First-principles data

Calculations on NaLaHfZrO6 in I-4 with r²SCAN yield a unit-cell volume (Z = 2) of 267.3 Å³ and a volume per atom of 13.37 Å³.

Calculations on Zr₃Te₂ in I4/mmm, #139 with r2SCAN+D3(BJ) yield a volume of the conventional unit cell of 253.8 Å³ and a number of formula units Z of 2.

Calculations on LiAlO₂ (lithium aluminium oxide) in I4̄2d, #122 with r2SCAN+D3(BJ) yield a unit cell volume of 158.6 Å³ and a number of formula units Z of 4.

Calculations on Mn₂NiCuSb₂ in P4̄m2, #115 with PBEsol yield a unit cell volume of 103.1 Å³ and a number of formula units Z of 1.

With MACE-MPA-0 (machine-learned potential), we obtain for Pb2SeTe in P3m1 a cell volume (4 atoms) of 165.8 Å³.

With r²SCAN, we obtain for Sc₂SbTe in P6₃/mmc, #194 a unit cell volume of 204.5 Å³ and a number of formula units Z of 2.

With r2SCAN+D3(BJ), we obtain for HgTcF₆ in C2/m, #12 a unit cell volume (16 atoms) of 229.7 Å³.

With MACE-MPA-0 (machine-learned potential), we obtain for VNiAs in P6̄2m, #189 a cell volume of 117.7 Å³ and a number of atoms in the cell of 9.

Calculations on Zr₂N in P4₂/mnm, #136 with PBEsol yield a volume of the conventional unit cell (Z = 2) of 94.35 Å³.

With r²SCAN, we obtain for wurtzite zinc monoselenide a volume of the conventional unit cell of 91.04 Å³, a number of atoms in the cell of 4 and a volume per atom of 22.76 Å³.

With r2SCAN+rVV10, we obtain for CoVTe₄ in P2/m, #10 a unit cell volume (6 atoms) of 146.3 Å³ and a volume per atom of 24.39 Å³.

Calculations on Mo₂FePt₉ in P4/mmm, #123 with PBEsol (remark: doubtful) yield a unit-cell volume (12 atoms) of 177.7 Å³.